Computed values

Formula  Space group  Functional  Result
Co5Ta  Cmmm  EAM (force field)  conventional cell volume 144.2 Å³; number of formula units Z 2; volume per atom 12.01 Å³
Cr2InNb3  P63/mmc  DFT-r2SCAN  unit cell volume 207.7 Å³; number of formula units Z 2
La4B2CI5  C2/m  r2SCAN+rVV10  unit-cell volume 1541 Å³; number of formula units Z 4; volume per atom 32.10 Å³
TeSeO4  Ima2  MACE-MPA-0 (machine-learned potential)  cell volume V 404.9 Å³; number of atoms in the cell 24
Ag2Ga4Mg3  C2/m  DFT-r2SCAN  unit cell volume (Z = 2) 332.3 Å³
K2Se3 (potassium triselenide)  Cmc21  r2SCAN+rVV10  unit cell volume (20 atoms) 597.2 Å³
Mg3Pb2Se6Sn  C2/m  MACE-MPA-0 (machine-learned potential)  cell volume V (Z = 2) 604.3 Å³
thortveitite-type indium germanate  C2/m  DFT-PBEsol  volume of the conventional unit cell 286.5 Å³; number of formula units Z 2
Cu4Ni7PdSn4  Pmmm  DFT-HSE06  cell volume 214.0 Å³; number of atoms in the cell 16
FeInIrTi  F-43m  DFT-PBEsol  conventional cell volume 232.0 Å³; number of atoms in the cell 16; volume per atom 14.50 Å³
Ag2La  Fd-3m  DFT-PBEsol  unit cell volume (24 atoms) 529.3 Å³
Bi5Ti10V  I422  DFT-r2SCAN  unit cell volume (Z = 2) 622.1 Å³; volume per atom 19.44 Å³
magnesium aluminate spinel  Fd-3m  DFT-PBEsol  unit cell volume 532.5 Å³; number of formula units Z 8; volume per atom 9.509 Å³
SrAuO2  C2/m  DFT-r2SCAN  unit cell volume (Z = 4) 253.0 Å³; volume per atom 15.81 Å³
TiRu2Pt2Al3  P4mm  DFT-r2SCAN  cell volume V 112.8 Å³; number of atoms in the cell 8
Ba4Bi2O  I4mm  mBEEF  volume of the conventional unit cell 533.3 Å³; number of formula units Z 2
MoNi2Si3  R3m  DFT-PBEsol  cell volume V (hexagonal axes, Z = 3) 243.6 Å³; volume per atom 13.53 Å³
Mn5Nb2Ti3  Cmcm  DFT-r2SCAN  volume of the conventional unit cell (80 atoms) 1195 Å³
AlGa2Sr4  R-3m  DFT-r2SCAN  unit cell volume (hexagonal axes) 710.8 Å³; number of atoms in the cell 21
Ca2ZrPdO6  Fm-3m  MACE-MPA-0 (machine-learned potential)  unit-cell volume 521.1 Å³; number of atoms in the cell 40
SeSiSn  P4/nmm  DFT-PBEsol  unit cell volume (6 atoms) 129.7 Å³
As2La2O2RuZr  P-4m2  TM  volume of the conventional unit cell (8 atoms) 152.3 Å³; volume per atom 19.04 Å³
Al3GeSr2  R-3m  MACE-MPA-0 (machine-learned potential)  cell volume (hexagonal axes, Z = 3) 420.6 Å³
GeSe  Pmma  rev-vdW-DF2  unit cell volume (Z = 2) 117.8 Å³; volume per atom 29.45 Å³
RbCeSi2O6  C2/c  r2SCAN+U  cell volume (Z = 4) 578.8 Å³
HgSe2Zn  R3m  DFT-PBE  unit-cell volume (hexagonal axes, 12 atoms) 323.6 Å³
CaNiO2  P4/mmm  SevenNet-0 (machine-learned potential)  unit cell volume (4 atoms) 49.18 Å³
ScTe (scandium monotelluride)  Fm-3m  DFT-PBEsol  unit cell volume 194.7 Å³; number of atoms in the cell 8; volume per atom 24.34 Å³
Ba5Sr2O5(O2)2  P-1  DFT-r2SCAN  cell volume V (16 atoms) 299.8 Å³
Sc2SiSe  P4/mmm  DFT-r2SCAN  cell volume 81.60 Å³; number of atoms in the cell 4
CsF2Rb  P4/mmm  PET-MAD-S 1.6 (machine-learned potential)  unit cell volume 99.77 Å³; number of formula units Z 1; volume per atom 24.94 Å³
anatase-type ZrO2  I41/amd  DFT-r2SCAN  conventional cell volume 172.3 Å³; number of atoms in the cell 12; volume per atom 14.36 Å³